Simulation summary

crystal  symmetry  system  method  remark  result
Zr4TiNb3Ge4  I-42m, no. 121  -  r2SCAN meta-GGA  -  lowest q = 0 optical phonon frequency ν_opt (minus sign if imaginary) 96.37 cm⁻¹
Ca2La3Ru  Immm, no. 71  -  r2SCAN meta-GGA  -  width of the hyperbolic frequency range 0.00 eV; average interband ε₂ between 800 and 2500 nm 36
Li2MnVO4F  Pnma, no. 62  -  r²SCAN+U  -  V/N 11.4 Å³ per atom
(001) AlTa2O6 surface  P4_2/mnm, no. 136  top layer half a plane of AlO2, then TaO2, from the bulk band edges  r2SCAN meta-GGA  -  surface ionization potential (IP) 3.66 eV
Rb2AgHg2Cl8  C2/m, no. 12  -  r²SCAN+rVV10  -  formation energy -1.28 eV per atom
Sn3SiO8  P-4m2, no. 115  under 2.5 GPa pressure  HSE12s  -  lowest q = 0 optical phonon frequency ν_opt (minus sign if imaginary) -254.2 cm⁻¹
glassy In0.82Sn0.18O1.59  -  -  r²SCAN+rVV10  a learned potential made the glass  mass density ρ_m 6.841 g/cc; modulus of elasticity in tension 109.643 GPa; cation coordination number (mean) 5.645; bond length averaged over all bonds 2.140 Å; formation energy relative to the pure elements -1.784 eV per atom
Cu3PO4  P-3m1  -  r²SCAN shifted to the HSE06 gap  -  long-wavelength refractive index 2.08; optical dielectric constant 4.33; refractive index at 589 nm 2.24; Δn (long-wavelength limit) 0.001; birefringence value (Δn) at λ = 589 nm 0.046; photon energy at which the direct absorption coefficient reaches 1 μm⁻¹ 2.50 eV
BaRh2Zn  R-3m  -  r2SCAN meta-GGA  metallic, and in good metals electrons carry most of the heat  electronic thermal conductivity from the Wiedemann–Franz law at 300 K 15 W/m-K; bulk modulus divided by modulus of rigidity 2.71; longitudinal sound velocity 4.04 km/s; shear sound velocity 2.01 km/s; v_m 2.26 km/s; characteristic Debye temperature Θ 234 K; minimum lattice contribution to the thermal conductivity 0.55 W/m-K
(110) Mg2VO4 surface  I4_1/amd, no. 141  top layer half a plane of Mg2O4, then V  r²SCAN+U  -  surface energy σ 1.02 J m⁻²
ZnTe  -  Hf substituting for Zn (Hf_Zn)  DD-RSH-CAM  -  (+1/+2) CTL above the VBM 1.15 eV; (+1/+2) CTL below the CBM 1.65 eV; (0/+1) CTL above the VBM 1.86 eV; (0/+1) CTL below the CBM 0.95 eV; (-1/0) CTL above the VBM 2.50 eV; (-1/0) CTL below the CBM 0.30 eV
Hg3O2(SO4)  P3_1, no. 144  -  r2SCAN meta-GGA  -  electric field gradient V_zz at S -0.73 ×10²¹ V/m²; EFG asymmetry parameter η at the S site 0.37; S quadrupolar coupling magnitude 1.22 MHz; highest-frequency S NQR line 0.625 MHz
Rb2PbS2  P21/c  -  r²SCAN+rVV10  -  electron effective mass m_e* at 6° from c 0.55 m₀; electron effective mass along [010] 0.93 m₀; effective mass of electrons at an angle of 6° to the normal of the (100) plane 1.7 m₀
film of BaMoO4(101) on LuTaO4(010)  -  -  r²SCAN+rVV10 with HSE06 band edges  -  VBO (film − the substrate) -0.39 eV; CBO (film − the substrate) -0.58 eV
WS  P-6m2, no. 187  -  DFT (PBEsol)  -  lowest q = 0 optical phonon frequency ν_opt (minus sign if imaginary) 287.2 cm⁻¹
SrPaNbO6  P-31c, no. 163  -  r2SCAN meta-GGA  -  electric field gradient V_zz at Nb 3.57 ×10²¹ V/m²; EFG asymmetry parameter η at the Nb site 0.00; Nb quadrupolar coupling magnitude 27.6 MHz; highest-frequency Nb NQR line 4.60 MHz; electric field gradient V_zz at O 0.88 ×10²¹ V/m²; EFG asymmetry parameter η at the O site 0.81
MoP  Pnma, no. 62  -  r2SCAN meta-GGA  -  formation energy -0.60 eV per atom
Fr2NbIBr5  I4mm, no. 107  -  r²SCAN+rVV10  -  electric field gradient V_zz at Fr -6.12 ×10²¹ V/m²; EFG asymmetry parameter η at the Fr site 0.25; electric field gradient V_zz at Nb 12.7 ×10²¹ V/m²; EFG asymmetry parameter η at the Nb site 0.14; Nb quadrupolar coupling magnitude 98.5 MHz; highest-frequency Nb NQR line 16.4 MHz
Sb8Se9S3  P-1  -  HSE06 hybrid DFT  -  intrinsic carrier concentration at 900 K 2e+16 cm^-3
Cu2Ir  Cmcm, no. 63  -  r2SCAN meta-GGA  -  theoretical band gap 0.00 eV
Pb2(BO3)Br  P321  Pm on Pb's site, in the growth that favours it most  r²SCAN with HSE06 band edges  -  defect formation enthalpy with the Fermi energy at midgap 0.73 eV
Ru2HfGe  Fm-3m, no. 225  -  r2SCAN meta-GGA  -  V/N 15.0 Å³ per atom
(110) TaMoNiAl surface  F-43m, no. 216  6.5-Å-thick slab  vdW-DF3-opt2  -  electronic density of states near the Fermi level (within about 0.2 eV) 1.068 states/eV per atom
Sn3W(PO4)6  R3, no. 146  -  r2SCAN meta-GGA  -  distance to the convex hull 5 meV/atom; cohesive energy of the solid 5.37 eV per atom; mass per unit volume 3.93 g/cc; formation enthalpy with spin-orbit coupling -2.238 eV per atom